DFT results

Formula; Symmetry; System; Theory; Remark; Result; experiment
Sr2MgGa7(001) slab; P-4m2; terminated by Ga over MgGa; r2SCAN; -; workfunction 4.3 eV; -
Zn6S3Se2Te; P3m1; (0001) biaxial strain, ε = +0.75%; HSE06; -; theoretical energy gap 1.3 eV; -
PrPd2O4; I41/a; -; r2SCAN; -; "maximum ρλ over the transport axes 178 ×10⁻¹⁶ Ω m²; current spin polarisation P 10 %"; -
Ba2Ca2BiPO; I4mm; -; HSE06; -; "electronic contribution to the dielectric constant 7.66; optical index n 2.77; Δn 0.259; reflectance in the transparent region below the gap 0.220; clamped-ion polarisability 32.6 Å³ per formula unit"; -
LuIrSn; P-62m; -; r2SCAN; -; ΔEf -0.9 eV atom⁻¹; -
LiAg2CaBr6; P-1; -; r²SCAN+rVV10; -; "energy above hull (E_hull) 40 meV atom⁻¹; cohesive energy (E_coh) 3.09 eV atom⁻¹; mass density 4.60 g/cm3"; -
TlBiS2; R-3m; interstitial S, in the growth that favours it most; r²SCAN+rVV10 with HSE06 band edges; -; E_f(q = -2, EF = E_VBM) 2.72 eV; -
Pb4AlSb3O13; R3m; -; r2SCAN; -; "energy above hull (E_hull) 0.0 meV atom⁻¹; cohesive energy (E_coh) 4.55 eV atom⁻¹; mass density 8.38 g/cm3; energy of formation including the spin-orbit interaction -1.651 eV atom⁻¹"; Pb2Al0.5Sb1.5O6.5 (alloy, cubic, Fd-3m): density 8.45 g/cm³ (powder, calculated from X-ray cell)
C6HBr2N3O6; C2; under 1.5 GPa; r²SCAN+D3(BJ); without LO-TO splitting; top zone-centre optical mode 3234 cm⁻¹; -
C8H7BrO2; P21; -; r²SCAN+rVV10; -; ΔEf -0.2 eV atom⁻¹; -
Ta4CoAs; P4/mcc; -; r2SCAN; -; "tantalum 5d density of states at the Fermi energy per eV per tantalum atom 0.43; cobalt 3d density of states at the Fermi energy per eV per cobalt atom 0.37; arsenic 4s density of states at the Fermi energy per eV per arsenic atom 0.013; arsenic 4p density of states at the Fermi energy per eV per arsenic atom 0.028"; -
W2Re2S5Te3; P3m1; (0001) biaxial strain, ε = +1%; rev-vdW-DF2; -; V/N 20 Å3/atom; -
Zn2SiO4; I-42d; -; r2SCAN; -; "main component Vzz of the EFG tensor at Zn 3.40 ×10²¹ V/m²; electric field gradient asymmetry η at the zinc nucleus 0.86; Zn quadrupolar coupling constant CQ (absolute value) 10.0 MHz; Zn NQR frequency ν_NQR (highest line) 2.72 MHz; main component Vzz of the EFG tensor at Si 0.23 ×10²¹ V/m²; electric field gradient asymmetry η at the silicon nucleus 0.00"; -
Ba2AuP; Fm-3m; temperature: 600, bands: hse06, carriers: electrons, doping: 19; AMSET without the carriers' screening of phonons (r²SCAN's bands fitted to HSE06's, with spin-orbit coupling); -; "AMSET thermopower at n = 10¹⁹ cm⁻³ and T = 600 K -352 μV/K; maximum n-type power factor at 600 K (AMSET) 50.1 μW/(cm K²); (S²σ)_max along the best-performing axis (n-type, T = 600 K, AMSET) 50.1 μW/(cm K²); ratio of the maximum n-type power factor along the best axis to the worst-axis power factor at the same carrier concentration (AMSET, 600 K) 1.0; maximum n-type thermoelectric figure of merit at 600 K for an assumed κL 1.41"; -
La2Fe2I; P6_3/mmc; -; r²SCAN+rVV10; metallic, and in good metals electrons carry most of the heat; "ratio of bulk to shear moduli (K/G) 1.80; longitudinal sound velocity 3.67 km s⁻¹; shear sound velocity 2.07 km s⁻¹; Debye velocity 2.31 km s⁻¹; TD 230 K; minimum lattice thermal conductivity 0.49 W/(m·K)"; -
Ca2MgBiSb; Cmc2_1; -; HSE06 + SOC; -; "intrinsic electrical conductivity divided by the relaxation time at 300 K 0.0011 ×10¹⁸ per Ω m s; intrinsic electrical conductivity divided by the relaxation time at 600 K 0.090 ×10¹⁸ per Ω m s; intrinsic electrical conductivity divided by the relaxation time at 900 K 0.49 ×10¹⁸ per Ω m s"; -